{"formula": "KMg2InCl6", "sg": "P21/m", "xc": "HSE06+D3", "net magnetisation [μB per formula unit]": 0.00}
{"formula": "B2BaBe2O6", "sg": "Fddd, orthorhombic", "xc": "DFT (r2SCAN)", "magnetic moment per formula unit [μB]": 0.00}
{"formula": "NiO4W", "sg": "P2/c, monoclinic", "xc": "B1WC", "remark": "other calculations of this phase find no net moment", "magnetic moment per formula unit [μB]": 2.00}
{"formula": "Zr3Pd15Si2", "sg": "P4/mmm", "xc": "DFT (r2SCAN)", "magnetic moment [μB per formula unit]": 0.00}
{"formula": "PrSeI", "sg": "Pnma", "xc": "DFT-PBE", "remark": "4f moments left out", "magnetic moment [μB per formula unit]": 0.00}
{"formula": "delta-Sb2Te", "xc": "r²SCAN+D4", "magnetic moment per formula unit [μB]": 0.00}
{"formula": "Li2Mn3O8Zn", "sg": "P213, cubic", "xc": "DFT (r2SCAN)", "magnetic moment per formula unit [μB]": 9.00}
{"formula": "HgIn2S4", "sg": "Fd-3m", "xc": "r²SCAN+rVV10", "magnetic moment [μB per formula unit]": 0.00}